First-principles data

CoAg (#156)
functional: MACE-MPA-0 (machine-learned potential)
unit cell volume (Z = 2): 59.04 Å³

Au2InSn2Sb (#115)
functional: PBEsol
unit cell volume: 148.3 Å³
number of formula units Z: 1

ScZr2Al (#123)
functional: PBEsol
unit cell volume: 83.28 Å³
number of formula units Z: 1

Y2Cu9O12 (#131)
functional: r2SCAN+U
unit cell volume: 510.1 Å³
number of formula units Z: 2
volume per atom: 11.09 Å³

Sr2Ag6P5 (#139)
functional: r2SCAN
unit cell volume: 513.5 Å³
number of atoms in the cell: 26

ordered Zr1.5Ti1.5InC (#115)
functional: MACE-MPA-0 (machine-learned potential)
unit cell volume (10 atoms): 172.3 Å³

Co2Mn3O8 (#186)
functional: PBEsol
remark: not the ground state
unit cell volume (26 atoms): 243.5 Å³
volume per atom: 9.367 Å³

KNi2GaO6 (P-31m)
functional: r2SCAN+U
unit cell volume: 133.5 Å³
number of atoms in the cell: 10

K3Na3La4O9 (#160)
functional: r2SCAN
unit cell volume (hexagonal axes, Z = 3): 986.7 Å³

zincblende indium bismuthide
functional: PBEsol
unit cell volume: 303.6 Å³
number of formula units Z: 4

α-zirconium
functional: r2SCANh
unit cell volume: 47.14 Å³
number of atoms in the cell: 2

ScCu4Cd (F-43m)
functional: MACE-MPA-0 (machine-learned potential)
unit cell volume (24 atoms): 355.6 Å³